{"compound": "EuB3O6", "space_group": "C2/c", "method": "DFT (r2SCAN)", "energy above hull [meV/atom]": 19, "cohesive energy [eV/atom]": 6.57, "density [g/cm³]": 4.64}
{"compound": "C10H5FN2", "space_group": "P-1", "method": "r2SCAN+rVV10", "energy above hull [meV/atom]": 397, "cohesive energy [eV/atom]": 5.47, "density [g/cm³]": 1.46}
{"compound": "BaGd2S4", "space_group": "Pnma", "method": "r2SCAN+rVV10", "energy above hull [meV/atom]": 0.0, "cohesive energy [eV/atom]": 5.76, "density [g/cm³]": 5.29, "measured": "density = 5.19 g/cm³ (CaFe2O4 type, X-ray density)"}
{"compound": "KLiSiAs2", "space_group": "C2/m", "method": "DFT (r2SCAN)", "energy above hull [meV/atom]": 24, "cohesive energy [eV/atom]": 3.11, "density [g/cm³]": 3.19}
{"compound": "K3GaTe3", "space_group": "P2_1/c", "method": "r2SCAN+rVV10", "energy above hull [meV/atom]": 5, "cohesive energy [eV/atom]": 2.94, "density [g/cm³]": 3.67, "formation energy with spin-orbit coupling [eV/atom]": -1.033}
{"compound": "Tl2Ba2O5", "space_group": "Pnma", "method": "DFT (r2SCAN)", "energy above hull [meV/atom]": 0.0, "cohesive energy [eV/atom]": 4.26, "density [g/cm³]": 7.67, "formation energy with spin-orbit coupling [eV/atom]": -1.754}
{"compound": "Rb2CeNp2S6", "space_group": "C2/m", "method": "r2SCAN+rVV10", "energy above hull [meV/atom]": 25, "cohesive energy [eV/atom]": 5.09, "density [g/cm³]": 4.82, "formation energy with spin-orbit coupling [eV/atom]": -1.943}
{"compound": "AgInSnS4", "space_group": "Imma", "method": "DFT (r2SCAN)", "energy above hull [meV/atom]": 0.0, "cohesive energy [eV/atom]": 3.47, "density [g/cm³]": 4.92, "formation energy with spin-orbit coupling [eV/atom]": -0.558, "measured": "AgInSnS4 (cubic, Fd-3m): density = 4.91 g/cm³"}
{"compound": "TbDyAg2O4", "space_group": "P-3m1", "method": "DFT (r2SCAN)", "remark": "4f levels left out", "energy above hull [meV/atom]": 3, "density [g/cm³]": 7.51}
{"compound": "RbFe2AuCl8", "space_group": "P-1", "method": "r2SCAN+U+rVV10", "energy above hull [meV/atom]": 77, "density [g/cm³]": 3.32, "formation energy with spin-orbit coupling [eV/atom]": -1.078}
{"compound": "Cu2Cd3Cl8", "space_group": "C2/m", "method": "r2SCAN+rVV10", "energy above hull [meV/atom]": 12, "cohesive energy [eV/atom]": 2.92, "density [g/cm³]": 4.22}
{"compound": "Ba2SiS4", "space_group": "P2_1/c", "method": "r2SCAN+rVV10", "energy above hull [meV/atom]": 29, "cohesive energy [eV/atom]": 4.97, "density [g/cm³]": 3.85, "measured": "Ba2SiS4 (orthorhombic, Pnma): density = 3.88 g/cm³ (direct density measurement)"}